Computed values

compound & space group & functional & result \\
\hline
Ta$_4$Zr$_3$ & I4/mmm, No. 139 & r2SCAN & rigidity modulus 51.4 GPa; Young's modulus (Y) 136 GPa; Poisson's ratio σ 0.33; theoretical density 11.7 g/cc; K 131 GPa; universal elastic anisotropy index 0.08 \\
AlFe$_3$GeSi$_2$ & Pmma, No. 51 & r2SCAN & rigidity modulus 122 GPa; Young's modulus (Y) 305 GPa \\
Sr2TeSe & R3m & r2SCAN+rVV10 & rigidity modulus 23.6 GPa; Young's modulus (Y) 59.2 GPa; Poisson's ratio σ 0.25; theoretical density 4.68 g/cc; K 40.1 GPa; universal elastic anisotropy index 0.18 \\
MgB2S4O16 & C2/c & r2SCAN & rigidity modulus 26.8 GPa; Young's modulus (Y) 64.1 GPa; Poisson's ratio σ 0.20; theoretical density 2.63 g/cc; K 33.3 GPa; universal elastic anisotropy index 0.81 \\